Computed values

| formula | symmetry | functional | result |
|---|---|---|---|
| Au2Cu5Rh | I4/mmm | DFT (r2SCAN) | DOS at the Fermi level (SOC included) 0.25 per eV per atom |
| Ti2MnIr2ZnAl2 | P-4m2 | DFT (r2SCAN) | DOS at the Fermi level (SOC included) 0.32 per eV per atom; cohesive energy including spin-orbit coupling 4.99 eV/atom |
| BiPdSr | Pnma | r²SCAN+rVV10 | DOS at the Fermi level (SOC included) 0.56 per eV per atom |
| TiU2Tl2Se6 | C2/m | r²SCAN+rVV10 | DOS at the Fermi level (SOC included) 0.31 per eV per atom |
| NpUSbN2 | I4mm | DFT (r2SCAN) | DOS at the Fermi level (SOC included) 0.28 per eV per atom |
| Pd2IrMg8 | Immm | DFT (r2SCAN) | DOS at the Fermi level (SOC included) 0.35 per eV per atom |
| W2Nb3Ta4 | C2/m | DFT (r2SCAN) | DOS at the Fermi level (SOC included) 1.07 per eV per atom; cohesive energy including spin-orbit coupling 7.16 eV/atom |
| Au5Y4Ca | P4/mmm | DFT (r2SCAN) | DOS at the Fermi level (SOC included) 0.50 per eV per atom |
| InAuMg | P-62m | DFT (r2SCAN) | DOS at the Fermi level (SOC included) 0.38 per eV per atom |
| Sn3Pd4Ca2As | P-4m2 | DFT (r2SCAN) | DOS at the Fermi level (SOC included) 0.46 per eV per atom |
| Sr3LaY2Te6 | C2/m | r²SCAN+rVV10 | DOS at the Fermi level (SOC included) 0.46 per eV per atom |
| AlBiSe2 | C2/c | r²SCAN+rVV10 | DOS at the Fermi level (SOC included) 0.13 per eV per atom |